Computed values

Calculations on AlIn<sub>2</sub>N<sub>3</sub> in No. 164 (under uniaxial strain of +2.4% in the [0001] direction) with HSE06@PBE yield a computed band gap of 1.9 eV.
Calculations on W<sub>3</sub>Ta in No. 221 (lattice parameters set to TaCo<sub>3</sub> values) with DFT (PBE) yield a density of states within about 0.2 eV of the Fermi level of 0.859 states/eV per atom and a mean Fermi velocity of 5.414 10⁵ m/s.
Calculations on CrMn<sub>2</sub>F<sub>6</sub> in No. 14 with r2SCAN+U yield a density of 3.91 g/cm³ and an energy above competing phases of 22 meV/atom.
Calculations on PtLa<sub>2</sub>BaO<sub>5</sub> in No. 127 with a learned potential, quasi-harmonic to first order, on a structure that the potential relaxed and DFT didn't yield a mean linear thermal expansion at 300 K by a learned potential of 11.1 10⁻⁶/K, a mean linear thermal expansion from 300 to 1000 K by a learned potential of 12.0 10⁻⁶/K, a mean Grüneisen parameter at 300 K by a learned potential of 1.88, a thermal pressure coefficient at 300 K by a learned potential of 4.23 MPa/K, a thermal expansion along a at 300 K by a learned potential of 13.6 10⁻⁶/K and a thermal expansion along b at 300 K by a learned potential of 13.6 10⁻⁶/K.
Calculations on Tl2SeCl6 in Fm-3m with DD-RSH-CAM with spin-orbit coupling yield a computed excess of the least direct gap over the band gap by DD-RSH-CAM of 0.24 eV.
Calculations on B3 BeTe with DFT (PBEsol) yield a lattice constant a of 5.605 Å, a density of 5.153 g/cm³ and a mean distance to the nearest neighbour of 2.427 Å. Experimentally, it has a = 5.626 Å (sphalerite, 298 K) and a density of 5.09 g/cm³ (zincblende, calculated (X-ray) density).
With r2SCAN meta-GGA, we obtain for Mg2Nb2C in P-3m1 a bulk modulus of 98 GPa.
With DFT (PBEsol), we obtain for ordered Na<sub>0.75</sub>Li<sub>1.25</sub>O in No. 215 (remark: doubtful: the cell and its end members may not have kept one structure) an energy of mixing from Li2O and Na2O in the Fm-3m structure of 127.0 meV/atom.
Calculations on Fe<sub>3</sub>Ba<sub>3</sub>Tl<sub>2</sub>O<sub>12</sub> in No. 1 with r2SCAN+U yield a largest atomic moment of 3.89 μB, a magnetisation of 0.00 T and a lead of parallel spins over the best other order of -19 meV per magnetic atom.
With GW (G0W0 from PBE), we obtain for rutile SnO<sub>2</sub> (-3% equibiaxial strain in (001)) a computed band gap of 2.7 eV. When unstrained SnO2 (P42/mnm) is measured, the band gap is 3.6 eV (bulk).
Calculations on CdPdSb in No. 216 with r2SCAN meta-GGA yield a share of sunlight that a flat surface absorbs of 41 % and a transmittance of daylight through a film 200 nm thick of 0.0 %.
With DFT (PBEsol), we obtain for osbornite (TiN) an elastic constant C44 of 171.0 GPa, a Poisson's ratio (Hill average) of 0.227, a longitudinal speed of sound in a polycrystal of 10.15 km/s, a transverse speed of sound in a polycrystal of 6.033 km/s and an elastic Debye temperature of 945.6 K. In the lab, TiN (Fm-3m) shows a C44 of 163 GPa (cubic), a Poisson's ratio of 0.25, a longitudinal speed of sound of 9.4 km/s (Brillouin scattering), a transverse speed of sound of 5.72 km/s (Brillouin scattering) and a Debye temperature of 650 K.
With HSE06 hybrid DFT, we obtain for TaO<sub>2</sub>Cl<sub>2</sub> in No. 2 a computed least direct gap of 2.56 eV.
Calculations on wurtzite ZnO in P63mc with DFT (PBE) yield a magnetic moment of 0.0 μB per atom. In experiments on ZnO (P63mc), the saturation moment per atom is 0.0045 μB (298 K, defect-induced, 480 nm sputtered oxygen-tuned film; thicker films diamagnetic, SQUID magnetometry).
With DFT (PBE), we obtain for NiTiGe half-Heusler a formation energy of -0.7 eV per atom.
With PET-OMat-S (machine-learned potential), we obtain for TiCuAg in No. 156 a lowest optical phonon at the zone centre (negative if imaginary) of 73.93 cm⁻¹.
Calculations on BaPtP in P-6m2 (wavelength: 633, thickness: 10) with PBEsol, from the optical spectrum yield a plasma energy of the free electrons of 4.57 eV.
Calculations on PbF2 in Fm-3m with r2SCAN+rVV10 yield a density of 7.96 g/cm³, an energy above competing phases of 13 meV/atom and a cohesive energy of 4.20 eV/atom. Measurements on PbF2 (Fm-3m) find a density of 7.76 g/cm³ (fluorite, 298 K, X-ray density). Measurements on PbF2 (phase not stated) find a cohesive energy of 244.2 kcal/mol.
With Boltzmann equation in r2SCAN, we obtain for CrNa<sub>2</sub>O<sub>4</sub> in No. 148 (temperature: 300) a mean width of the phonons, as a share of their frequency, at 300 K by the Boltzmann equation in r2SCAN of 17.3 %.
Calculations on SnHgLi<sub>2</sub> in No. 225 with r2SCAN meta-GGA yield a magnetic moment of 0.0 μB per atom.
Calculations on the (110) surface plane of ordered Sc<sub>0.5</sub>In<sub>0.5</sub>N in No. 123 (4.6 Å thick film) with DFT (PBE) yield a surface ionization energy of 3.8 eV.
Calculations on AlLiCs<sub>2</sub>Cl<sub>6</sub> in No. 225 with r2SCAN+rVV10 yield a centre of the filled Cs p states of -5.66 eV.
With a relaxation time of 10 fs in r2SCAN, we obtain for VCu<sub>3</sub>O<sub>4</sub> in No. 121 (temperature: 900, doping: 19) a peak power factor with electrons at 900 K for 10 fs of 15.6 μW/(cm K²) and a peak power factor with holes at 900 K for 10 fs of 29.9 μW/(cm K²).
With r2SCAN meta-GGA, we obtain for AuAgRb<sub>2</sub>C<sub>4</sub> in No. 139 a volume of 26 Å³ per atom.